Task: estimate the GGA-PBEsol result for hexagonal HfTiN2 (No. 187).
Answer: volume of the unit cell 41.76 Å³ and number of formula units Z 1

Q: What does r²SCAN give for rhombohedral Ba2PdCu (No. 160)?
A: The volume of the unit cell (hexagonal axes) is 445.1 Å³ and the number of atoms in the cell is 12.